Calculated properties

Q: What does HSE06 give for CeSc3In4(BO3)8 in R-3?
A: The unit-cell volume (hexagonal axes) is 1282 Å³ and the number of formula units Z is 3.

Q: What does r²SCAN+SOC give for Ti4W5 in I4/mmm?
A: The unit-cell volume (18 atoms) is 290.3 Å³.

Q: What does rev-vdW-DF2 give for CaI2 in P-3m1?
A: The unit-cell volume is 119.6 Å³ and the number of formula units Z is 1.

Q: What does PET-OMAD-S (machine-learned potential) give for Ti3Sn in Pm-3m?
A: The unit-cell volume is 69.48 Å³ and the number of atoms in the cell is 4.

Q: What does PBEsol give for Li3As in Fm-3m?
A: The unit-cell volume is 224.5 Å³ and the number of atoms in the cell is 16.

Q: What does r²SCAN give for rhombohedral EuOF?
A: The unit-cell volume (hexagonal axes) is 252.6 Å³ and the number of formula units Z is 6.

Task: estimate the r²SCAN result for Hg2Zn2Se3Te in Cm.
Answer: unit-cell volume 438.4 Å³ and number of formula units Z 2

Task: estimate the GFN1-xTB (tight binding) result for SnGe in P2/c.
Answer: unit-cell volume 81.20 Å³ and number of formula units Z 2

Task: estimate the PET-OMat-S+D3(BJ) (machine-learned potential) result for Ba2Sr2CuAgSb2 in P-4m2.
Answer: unit-cell volume (8 atoms) 256.4 Å³

Task: estimate the HSE06 result for BaSrAgBi in F-43m.
Answer: unit-cell volume 565.3 Å³ and number of atoms in the cell 16

Q: What does r²SCAN give for Y4ScIn2 in R-3m?
A: The unit-cell volume (hexagonal axes, 21 atoms) is 601.2 Å³ and the volume per atom is 28.63 Å³.

Q: What does PBEsol give for Ba2BN2Cl in R-3m?
A: The unit-cell volume (hexagonal axes, Z = 3) is 423.7 Å³ and the volume per atom is 23.54 Å³.

Task: estimate the PBEsol result for Sc2S2Te in Immm.
Answer: unit-cell volume 241.8 Å³ and number of formula units Z 2

Q: What does r²SCAN give for Cu2Al2Si3P7 in C2?
A: The unit-cell volume (Z = 2) is 518.6 Å³ and the volume per atom is 18.52 Å³.

Q: What does r²SCAN+rVV10 give for Na2LaZn2P3 in I4/mmm?
A: The unit-cell volume (Z = 2) is 334.2 Å³.

Q: What does r²SCAN give for δ′-NbN in P6_3/mmc?
A: The unit-cell volume (Z = 2) is 42.64 Å³.

Task: estimate the vdW-DF-cx result for Mg3Te2S in Cc.
Answer: unit-cell volume (24 atoms) 725.0 Å³ and volume per atom 30.21 Å³

Q: What does PBEsol give for CaAl2Ge2 in P-3m1?
A: The unit-cell volume is 105.8 Å³, the number of formula units Z is 1 and the volume per atom is 21.15 Å³.

Q: What does vdW-DF3-opt1 give for Co3NiSi2 in P-4m2?
A: The unit-cell volume (6 atoms) is 71.28 Å³ and the volume per atom is 11.88 Å³.

Q: What does r²SCAN give for LuCo4Ga in F-43m?
A: The unit-cell volume (Z = 4) is 324.4 Å³ and the volume per atom is 13.52 Å³.

Q: What does PBE give for LiRhAl2 in Fm-3m?
A: The unit-cell volume is 219.6 Å³ and the number of atoms in the cell is 16.

Task: estimate the r²SCAN+D4 result for Y2NI2F in Pccm.
Answer: unit-cell volume (Z = 2) 297.5 Å³

Task: estimate the PET-OMat-S (machine-learned potential) result for WHfSi2O8 in Imm2.
Answer: unit-cell volume (24 atoms) 247.0 Å³

Q: What does r²SCAN give for Pb2ZrTiO6 in I4mm?
A: The unit-cell volume (20 atoms) is 271.8 Å³ and the volume per atom is 13.59 Å³.

Task: estimate the r²SCAN+rVV10 result for Cs5Pd2Pb8 in Cmmm.
Answer: unit-cell volume 1236 Å³ and number of atoms in the cell 30

Q: What does SCAN give for YLuAl2O6 in R32?
A: The unit-cell volume (hexagonal axes, 30 atoms) is 295.8 Å³ and the volume per atom is 9.858 Å³.

Task: estimate the PBEsol result for body-centered cubic Li.
Answer: unit-cell volume 39.45 Å³ and number of atoms in the cell 2

Q: What does r²SCAN give for scheelite-type DyVO4?
A: The unit-cell volume (24 atoms) is 284.2 Å³.

Task: estimate the r²SCAN+rVV10 result for LiYCl2 in P6_3/mmc.
Answer: unit-cell volume (8 atoms) 154.7 Å³ and volume per atom 19.34 Å³

Task: estimate the MACE-MPA-0 (machine-learned potential) result for PbSe2 in Pbcn.
Answer: unit-cell volume 376.8 Å³ and number of formula units Z 4

Task: estimate the r²SCAN+rVV10 result for CsAgAlF6 in C2.
Answer: unit-cell volume 326.0 Å³ and number of formula units Z 2

Task: estimate the PBEsol result for InAl4PAs4 in Cm.
Answer: unit-cell volume 465.4 Å³ and number of formula units Z 2